Calculated properties

r2SCAN meta-GGA run on hexagonal TiGe2 in P6_222 finished: unit cell volume (Z = 3) = 142.0 Å³
DFT (PBE) run on CeCuGe in P63/mmc finished: unit cell volume (6 atoms) = 124.3 Å³, volume per atom = 20.71 Å³
r2SCAN meta-GGA run on tetragonal CrPd6Bi in P4/mmm finished: unit cell volume = 127.8 Å³, number of atoms in the cell = 8
MACE-MPA-0 (machine-learned potential) run on tetragonal Ti3TaRu3Co in P4mm finished: volume of the unit cell (8 atoms) = 116.6 Å³
HSE12s run on tetragonal HfW in P4/nmm finished: cell volume = 75.63 Å³, number of atoms in the cell = 4
MS1 run on tetragonal TaW2Mo5 in I4/mmm finished: unit-cell volume (16 atoms) = 252.6 Å³
r2SCAN meta-GGA run on alpha-Si3N4 finished: unit cell volume = 292.6 Å³, number of formula units Z = 4, volume per atom = 10.45 Å³
r2SCAN+U run on cubic Cu4CrBr6Cl in F-43m finished: volume of the unit cell = 1275 Å³, number of atoms in the cell = 48, volume per atom = 26.56 Å³
PET-OMAD-S+D3(BJ) (machine-learned potential) run on monoclinic Li2HgSnS2Te2 in C2 finished: volume of the unit cell (16 atoms) = 406.8 Å³
HSE06 hybrid DFT run on GaBr2 in Pnna finished: cell volume = 884.4 Å³, number of atoms in the cell = 24
r2SCAN meta-GGA run on rhombohedral TiHfCN in R3m finished: unit cell volume (hexagonal axes) = 131.5 Å³, number of atoms in the cell = 12
r2SCAN meta-GGA run on orthorhombic Na2HgCl4 in Cmmm finished: cell volume = 353.9 Å³, number of atoms in the cell = 14
PET-MAD-S 1.6 (machine-learned potential) run on orthorhombic InGaAsBi in Pmm2 finished: unit cell volume = 120.5 Å³, number of atoms in the cell = 4
r2SCAN meta-GGA run on orthorhombic Li2ZnSiO4 in Cmc2_1 finished: unit cell volume = 323.8 Å³, number of atoms in the cell = 32, volume per atom = 10.12 Å³
r2SCAN+rVV10 run on cubic Fr2ReBr6 in Fm-3m finished: unit cell volume (36 atoms) = 1248 Å³, volume per atom = 34.66 Å³
r2SCAN meta-GGA run on Y4ScN5 in I4/m finished: volume of the conventional unit cell (20 atoms) = 280.8 Å³
r2SCAN meta-GGA run on tetragonal Sr2InRuO6 in P4_2/n finished: volume of the conventional unit cell = 521.2 Å³, number of atoms in the cell = 40
r2SCAN+rVV10 run on half-Heusler HfPtPb in F-43m finished: unit-cell volume = 263.4 Å³, number of formula units Z = 4
PET-MAD-S 1.6 (machine-learned potential) run on tetragonal Ga4AlP5 in I-4 finished: unit cell volume = 405.9 Å³, number of formula units Z = 2
r2SCAN meta-GGA run on orthorhombic YCu4Ga in Cmmm finished: volume of the conventional unit cell (Z = 2) = 179.8 Å³
HSE06+D3 run on Hg3(BF4)2F4 in C2/c finished: cell volume V (68 atoms) = 1007 Å³, volume per atom = 14.81 Å³
DFT-LDA run on trigonal SnSi2CGe2 in P3m1 finished: unit-cell volume = 112.1 Å³, number of atoms in the cell = 6
rVV10 run on monoclinic TiSnS2Se2 in C2/m finished: unit-cell volume = 280.3 Å³, number of atoms in the cell = 12
r2SCAN+rVV10 run on BaCoRuAs2 in I-4m2 finished: unit-cell volume (10 atoms) = 202.0 Å³